Simulation summary

When orthorhombic ordered Ga₀.₅Al₀.₅P (Pmn2₁) is calculated with GFN1-xTB (tight binding), the unit-cell volume is 175.4 Å³ and the number of atoms in the cell is 8.
We ran DFT-PBEsol on monoclinic KSc₂NbO₆ (C2/m) and found that its unit-cell volume is 496.4 Å³, its number of formula units Z is 4 and its volume per atom is 12.41 Å³.
When tetragonal ordered PbS₀.₅Se₀.₅ (P4/mmm) is calculated with revPBE, the unit cell volume is 117.1 Å³ and the number of atoms in the cell is 4.
When hexagonal CaCuAs (P6̄m2) is calculated with DFT (r2SCAN), the unit-cell volume (Z = 1) is 60.30 Å³ and the volume per atom is 20.10 Å³.
When rhombohedral LiIn₂SbO₆ (R3) is calculated with DFT (r2SCAN), the unit-cell volume (hexagonal axes) is 355.5 Å³ and the number of atoms in the cell is 30.
We ran DFT-PBE on tetragonal LiScFe₂O₄ (P4/mmm) and found that its unit-cell volume (Z = 1) is 81.88 Å³ and its volume per atom is 10.23 Å³.
We ran hybrid DFT (HSE06) on rhombohedral Mg₂GeTa₂O₉ (R3c) and found that its cell volume V (hexagonal axes) is 865.2 Å³ and its number of atoms in the cell is 84.
When beta-GaS (P63/mmc) is calculated with HSE06+D3, the volume of the conventional unit cell (8 atoms) is 167.0 Å³.
When BaCuSF (P4/nmm) is calculated with vdW-DF3-opt2, the unit cell volume (Z = 2) is 149.6 Å³ and the volume per atom is 18.70 Å³.
We ran PBE+D3(BJ) on monoclinic HfZr₂TaS₈ (P2) and found that its volume of the unit cell is 249.1 Å³, its number of formula units Z is 1 and its volume per atom is 20.76 Å³.
When tetragonal MgAuPd₂ (P4/mmm) is calculated with DFT-PBEsol, the cell volume V is 61.95 Å³ and the number of atoms in the cell is 4.
When rhombohedral Ca₃Ga₃SnGe₂H₃ (R3) is calculated with PET-OMAD-S (machine-learned potential), the unit cell volume (hexagonal axes, 36 atoms) is 640.2 Å³.
We ran DFT (r2SCAN) on IrGa (Pnma) and found that its unit cell volume (Z = 4) is 118.7 Å³ and its volume per atom is 14.84 Å³.
We ran DFT (LDA) on CuAu-ordered CuInS₂ and found that its unit cell volume (4 atoms) is 80.89 Å³.
When rhombohedral ScTiP₂ (R3̄m) is calculated with r2SCAN+rVV10, the unit cell volume (hexagonal axes) is 202.0 Å³ and the number of formula units Z is 3.
When Sn3Ge3Pb2 (R3m) is calculated with DFT (r2SCAN), the unit cell volume (hexagonal axes) is 769.2 Å³ and the number of atoms in the cell is 24.
When LuOF (Pca21) is calculated with hybrid DFT (HSE06), the volume of the conventional unit cell (Z = 4) is 157.6 Å³.
We ran DFT-PBEsol on orthorhombic Hf₂ZrCN₂ (Imm2) and found that its cell volume V is 141.6 Å³ and its number of formula units Z is 2.
We ran DFT (r2SCAN) on monoclinic LiSrCu (C2/m) and found that its unit cell volume is 323.4 Å³ and its number of atoms in the cell is 12.
We ran DFT (r2SCAN) on FeNiB2 (Pmn21) and found that its volume of the unit cell is 61.76 Å³ and its number of atoms in the cell is 8.
We ran SevenNet-0 (machine-learned potential) on La3Ir4Fe4B6 (Fmm2) and found that its cell volume is 913.2 Å³ and its number of atoms in the cell is 68.
When orthorhombic Ca₂PO₃N (Pnma) is calculated with DFT (r2SCAN), the unit cell volume is 345.2 Å³ and the number of formula units Z is 4.
When cubic RbKNaSb (F4̄3m) is calculated with hybrid DFT (HSE06), the unit cell volume is 556.9 Å³ and the number of formula units Z is 4.
We ran hybrid DFT (HSE06) on trigonal HfW₂O₈ (P3̄m1) and found that its conventional cell volume is 192.7 Å³ and its number of atoms in the cell is 11.